Calculated properties

With r2SCAN+rVV10, we obtain for Ag3VSeS3 (space group R3m) a hole mass (in the ab plane) of 0.81 m_e and a hole mass (along c) of 0.88 m_e.

With r2SCAN meta-GGA, we obtain for LiAgPu2Se4 (space group P2/m) a hole mass (along b) of 0.20 m_e, a hole mass (along [101]) of 0.49 m_e and a hole mass (at 5° from [10−1]) of 17 m_e.

Calculations on Rb3NaMn2Br8 (space group P-3m1) with r2SCAN+U+rVV10 yield a hole mass (in the ab plane) of 1.6 m_e.

With r2SCAN meta-GGA, we obtain for NaSi2BO6 (space group C2/c) a hole mass (at 2° from the normal to the bc plane) of 1.9 m_e, a hole mass (along b) of 3.5 m_e and a hole mass (at 2° from c) of 5.7 m_e.

Calculations on Tl3Sm3HfS8 (space group R-3m) with r2SCAN+rVV10 yield a hole mass (in the ab plane) of 0.72 m_e and a hole mass (along c) of 0.22 m_e.

With r2SCAN meta-GGA, we obtain for Li2YPuO6 (space group R-3) a hole mass (in the ab plane) of 5.8 m_e and a hole mass (along c) of 5.5 m_e.

With r2SCAN+rVV10, we obtain for LiHgI (space group Cmcm) a hole mass (along c) of 0.38 m_e, a hole mass (along a) of 0.89 m_e and a hole mass (along b) of 18 m_e.

With r2SCAN+U, we obtain for LiCrSnF6 (space group P312) a hole mass (in the ab plane) of 3.0 m_e and a hole mass (along c) of 1.4 m_e.

Calculations on PbAcO2I (space group P21/m) with r2SCAN+rVV10 yield a hole mass (at 2° from [10−1]) of 1.3 m_e, a hole mass (along b) of 3.6 m_e and a hole mass (at 2° from [101]) of 9.7 m_e.

With r2SCAN+rVV10, we obtain for C11H11FO2 (space group P21) a hole mass (along b) of 11 m_e.

Calculations on C6H9N3O2 (space group P21) with r2SCAN+rVV10 yield a hole mass (along a) of 2.5 m_e and a hole mass (along b) of 2.6 m_e.

With r2SCAN+rVV10, we obtain for K2CdHBr5 (space group Cmc21) a hole mass (along a) of 1.1 m_e and a hole mass (along c) of 11 m_e.

Calculations on MgZnS2 (space group Cm) with r2SCAN meta-GGA yield a hole mass (along b) of 1.4 m_e, a hole mass (at 13° from a) of 1.5 m_e and a hole mass (at 13° from the normal to the ab plane) of 2.1 m_e.

Calculations on AgAsTeO6 (space group P-31c) with r2SCAN meta-GGA yield a hole mass (in the ab plane) of 2.1 m_e and a hole mass (along c) of 1.2 m_e.

With r2SCAN+rVV10, we obtain for C13H12BrN3O4 (space group Cc) a hole mass (at 8° from c) of 6.4 m_e, a hole mass (along b) of 23 m_e and a hole mass (at 8° from the normal to the bc plane) of 28 m_e.

With r2SCAN meta-GGA, we obtain for LiAsO3 (space group C2/c) a hole mass (at 5° from [10−1]) of 4.1 m_e, a hole mass (along b) of 9.1 m_e and a hole mass (at 28° from the normal to the ab plane) of 13 m_e.